Calculated properties

Task: estimate the DFT-r2SCAN result for AlInMgO4 in P4122 (temperature: 300 K).
Answer: phonon frequency below which 50% of the heat is carried 75 cm-1 and phonon frequency below which 90% of the heat is carried 195 cm-1

Q: What does r2SCAN+rVV10 give for CuIn3P2Te2 in P-4m2 (temperature: 300 K)?
A: The phonon frequency below which 50% of the heat is carried is 39 cm-1 and the phonon frequency below which 90% of the heat is carried is 81 cm-1.

Task: estimate the r2SCAN+rVV10 result for PbRb2Se4Th in P2/m (temperature: 300 K).
Answer: phonon frequency below which 50% of the heat is carried 33 cm-1 and phonon frequency below which 90% of the heat is carried 94 cm-1

Task: estimate the DFT-r2SCAN result for Ca3N2OZn in P4/mmm (temperature: 600 K).
Answer: phonon frequency below which 50% of the heat is carried 93 cm-1 and phonon frequency below which 90% of the heat is carried 297 cm-1

Task: estimate the DFT-r2SCAN result for BaBiF7 in Pa-3 (at 300 K).
Answer: phonon frequency below which 50% of the heat is carried 31 cm-1 and phonon frequency below which 90% of the heat is carried 129 cm-1

Task: estimate the DFT-r2SCAN result for PdPtS2 in Pmna (temperature: 300 K).
Answer: phonon frequency below which 50% of the heat is carried 58 cm-1 and phonon frequency below which 90% of the heat is carried 112 cm-1

Q: What does DFT-r2SCAN give for Al2SnO4F2 in Pnma (at 300 K)?
A: The phonon frequency below which 50% of the heat is carried is 70 cm-1 and the phonon frequency below which 90% of the heat is carried is 260 cm-1.

Q: What does r2SCAN+rVV10 give for RbZrS2F in P21/m (at 300 K)?
A: The phonon frequency below which 50% of the heat is carried is 49 cm-1 and the phonon frequency below which 90% of the heat is carried is 226 cm-1.

Q: What does DFT-r2SCAN give for Al3B6Co20 in Fm-3m (temperature: 300 K)?
A: The phonon frequency below which 50% of the heat is carried is 80 cm-1 and the phonon frequency below which 90% of the heat is carried is 167 cm-1.

Task: estimate the r2SCAN+U result for Mg2NiO8Ta2 in C2/c (temperature: 600 K).
Answer: phonon frequency below which 50% of the heat is carried 59 cm-1 and phonon frequency below which 90% of the heat is carried 331 cm-1

Task: estimate the DFT-r2SCAN result for Ca2NbO6Y in P21/c (temperature: 300 K).
Answer: phonon frequency below which 50% of the heat is carried 67 cm-1 and phonon frequency below which 90% of the heat is carried 249 cm-1

Task: estimate the r2SCAN+U+rVV10 result for NiAl2Cl8 in C2/c (at 300 K).
Answer: phonon frequency below which 50% of the heat is carried 32 cm-1 and phonon frequency below which 90% of the heat is carried 137 cm-1

Task: estimate the DFT-r2SCAN result for hexagonal O3Pr2 (temperature: 300 K).
Answer: phonon frequency below which 50% of the heat is carried 67 cm-1 and phonon frequency below which 90% of the heat is carried 274 cm-1

Task: estimate the DFT-r2SCAN result for Se4TeZn5 in I-4m2 (temperature: 600 K).
Answer: phonon frequency below which 50% of the heat is carried 40 cm-1 and phonon frequency below which 90% of the heat is carried 98 cm-1

Task: estimate the r2SCAN+rVV10 result for Bi2Cs3K2Rb in P3m1 (temperature: 300 K).
Answer: phonon frequency below which 50% of the heat is carried 19 cm-1 and phonon frequency below which 90% of the heat is carried 45 cm-1

Task: estimate the DFT-r2SCAN result for Ir (temperature: 300 K).
Answer: phonon frequency below which 50% of the heat is carried 121 cm-1 and phonon frequency below which 90% of the heat is carried 153 cm-1